First-principles data

Cu₂Li₂KAs₂ in No. 166 was studied in r2SCAN, where its field gradient Vzz (K) equals -1.80 ×10²¹ V/m², its field gradient's asymmetry (K) equals 0.00, its quadrupole coupling size (K) equals 2.63 MHz, its highest NQR line (K) equals 1.31 MHz, its field gradient Vzz (Li) equals -0.02 ×10²¹ V/m² and its field gradient Vzz (Cu) equals 2.97 ×10²¹ V/m². Within r2SCAN+rVV10, Pnma NiSi(111) on C2/m Ga4GeO8(001) is found to have a shortest distance across of 1.66 Å and an interface dipole of -0.973 eV. MnZn₂O₃ in No. 36 was studied in HSE06, where its volume equals 12.4 Å³/atom. TaCs₅O₄F₂ in No. 38 was studied in r2SCAN+rVV10 shifted to the HSE06 gap, where its refractive index at long wavelengths equals 1.66, its electronic permittivity equals 2.75, its refractive index at 589 nm equals 1.68, its birefringence at long wavelengths equals 0.007, its birefringence at 589 nm equals 0.008 and its Abbe number equals 51. Zr₈Sc₃ in No. 12 was studied in r2SCAN, where its permittivity at 633 nm (ε1) equals -6.0 and its permittivity at 633 nm (ε2) equals 17. GaLi₂ in No. 63 (-1% [010] uniaxial strain) was studied in r2SCAN, where its lowest optical phonon at the zone centre (negative if imaginary) equals 66.58 cm⁻¹. Within r2SCAN, Mg₃Te₄O₁₁ in No. 2 is found to have an energy above hull of 71 meV/atom, a cohesive energy of 4.24 eV/atom, a density of 4.94 g/cm³ and a formation energy with spin-orbit coupling of -1.706 eV/atom. Within r2SCAN, HfMgY₂S₆ in No. 14 is found to have a density of 4.51 g/cm³, an energy above competing phases of 9 meV/atom and a cohesive energy of 5.48 eV/atom. Within r2SCAN+rVV10, RhNiBa₂ in No. 160 is found to have an absorption of a small sphere in water (400 to 700 nm) of 18 μm²/μm³ and an absorption of a small sphere in water (700 to 1350 nm) of 6.7 μm²/μm³. AgH₂F₄ in No. 70 was studied in HSE06, where its calculated band gap equals 3.13 eV. Within HSE06, Cd vacancy in Cd3ZnS4 in P-43m (remark: further charges may be stable) is found to have a transition level above valence band (+4/+2) of 0.09 eV, a transition level below conduction band (+4/+2) of 2.24 eV, a transition level above valence band (+2/0) of 0.79 eV, a transition level below conduction band (+2/0) of 1.55 eV, a transition level above valence band (0/-2) of 1.20 eV and a transition level below conduction band (0/-2) of 1.13 eV. The (100) surface of Rb2SiH5F in I4mm (5.7 Å film) was studied in LDA, where its surface ionization energy equals 4.30 eV. Within r2SCAN+U, W₂Y₅O₁₂ in No. 12 is found to have a sizes of spin moments (with spin-orbit coupling, W) of 0.18 μB and a net spin moment (with spin-orbit coupling) of 0.98 μB per formula unit. CrInFCl₂ in No. 123 was studied in CHGNet 0.3.0 (machine-learned potential), where its shear modulus (Hill average) equals 8.95 GPa, its Young's modulus (Hill average) equals 24.61 GPa, its elastic constant C11 equals 34.71 GPa, its elastic constant C12 equals 24.37 GPa, its elastic constant C13 equals 23.01 GPa and its elastic constant C33 equals 118.5 GPa. Within r2SCAN, BiSnMg₄ in No. 12 is found to have a field gradient Vzz (Mg) of -0.65 ×10²¹ V/m², a field gradient's asymmetry (Mg) of 0.24, a quadrupole coupling size (Mg) of 3.14 MHz, a highest NQR line (Mg) of 0.931 MHz, a field gradient Vzz (Sn) of 5.99 ×10²¹ V/m² and a field gradient's asymmetry (Sn) of 0.45. Within r2SCAN, chair graphane (CH) is found to have an energy of formation of -0.11 eV/atom. Within r2SCAN, AuIrCa₄ in No. 15 is found to have a states at the Fermi level per eV per atom of its element (Ca 3d) of 0.35, a states at the Fermi level per eV per atom of its element (Ir 5d) of 0.18 and a states at the Fermi level per eV per atom of its element (Au 5d) of 0.031. cubic calcium hexafluorozirconate was studied in r2SCAN, where its volume equals 19.4 Å³/atom. Within HSE06, the (101̄0) facet of In₂Pd₄Ti₃ in No. 164 (7.7 Å thick layer) is found to have a calculated band gap of 0.00 eV. Within r2SCAN+rVV10, melt-quenched amorphous silicon boron oxynitride (B/(Si+B) = 0.24, N/(N+O) = 0.5) (remark: a learned potential made the glass) is found to have a longitudinal speed of sound of 8.27 km/s and a transverse speed of sound of 4.76 km/s. Sr5Ge4 in Pnma was studied in r2SCAN, where its energy of formation equals -0.66 eV/atom. ZrNiN₂ in No. 166 was studied in the learned potential PET-OMATPES, at its own relaxed structure and not DFT's, where its volume in a learned potential, at its own relaxed structure equals 10.70 Å³ per atom, its formation energy in a learned potential, at its own relaxed structures equals -0.915 eV per atom and its energy above rivals in a learned potential, at its own relaxed structures equals 147 meV per atom. Within r2SCAN+rVV10, Sn₂Cs₃I₅Cl₂ in No. 139 is found to have an energy of formation of -1.31 eV/atom. PtNi₂W in No. 119 was studied in r2SCAN, where its energy of formation equals -0.17 eV/atom. Within r2SCAN, Ga₂SrGe₂O₈ in No. 14 is found to have a shear modulus of 29.1 GPa, a Young's modulus of 76.8 GPa, a Poisson ratio of 0.32, a density of 4.33 g/cm³, a hydrostatic bulk modulus of 69.2 GPa and a universal anisotropy index of 0.60. An Oᵢ center in Zn₃O(SO₄)₂ (zinc oxysulfate) in No. 11 (growth conditions giving the lowest defect formation energy) was studied in r2SCAN with HSE06 band edges, where its formation energy with Fermi level in mid gap equals 3.06 eV. Within r2SCAN, Li₂FrH₃ in No. 63 is found to have an electron mass (along b) of 0.41 m_e, an electron mass (along c) of 0.45 m_e and an electron mass (along a) of 0.51 m_e. CdCuTlS₂ in No. 13 was studied in r2SCAN+rVV10 shifted to the HSE06 gap, where its calculated onset above band gap equals 0.60 eV, its onset of direct absorption at 10 per μm equals 2.93 eV, its direct absorption at 589 nm equals 0.00 per μm and its efficiency of an ideal solar cell 0.5 μm thick by direct absorption equals 7.7 %. Within r2SCAN with HSE06 band edges, a Mg(Al) center in ordered In₁.₅Al₀.₅O₃ in No. 148 (3b site (0, 0, 0.5), under growth conditions most favorable to the defect) (remark: further charges may be stable) is found to have a formation energy with Fermi level in mid gap of 1.40 eV. Within r2SCAN+rVV10 with HSE06 band edges, P6322 BaAl2O4(0001) on R-3m Ba3V2O8(0001) is found to have a valence offset (film less substrate) of 0.71 eV and a conduction offset (film less substrate) of 1.00 eV. MnLiKBr₄ in No. 11 was studied in r2SCAN+U+rVV10, where its electron density of states mass equals 0.55 m_e, its effective density of conduction states at 300 K equals 1e+19 per cm³, its distance to the next conduction band of its spin equals 0.14 eV, its hole mass equals 1.7 m_e, its hole density of states mass equals 4.4 m_e and its effective density of valence states at 300 K equals 2.3e+20 per cm³. Within r2SCAN, V₂TiSe₄ in No. 12 (at 300 kelvin) is found to have a lattice thermal conductivity within one 100 nm grain (a) of 3.4 W/(m K), a lattice thermal conductivity within one 100 nm grain (b) of 4.9 W/(m K) and a lattice thermal conductivity within one 100 nm grain (c) of 3.0 W/(m K).